First-principles data

We ran r²SCAN+SOC on electrons in tetragonal MgCdGe2P4 (I-4, tetragonal) and found that its maximum PF/τ at room temperature is 20 ×10¹⁰ W/(m K² s), its maximum PF/τ at 600 K is 62 ×10¹⁰ W/(m K² s) and its maximum PF/τ at 900 K is 97 ×10¹⁰ W/(m K² s).
We ran PET-OMat-S (machine-learned potential) on cubic RbZnSb (F-43m, cubic) (remark: without LO-TO splitting) and found that its highest-frequency Γ mode without LO–TO splitting is 121 cm^-1.
We ran r²SCAN+rVV10 on CePdCl6 (P-1) and found that its volume is 26.0 Å^3/atom.
We ran r²SCAN on tetragonal Pb16HTe16 (I4mm, tetragonal) (spin-unpolarized) and found that its volume is 34.3 Å^3/atom.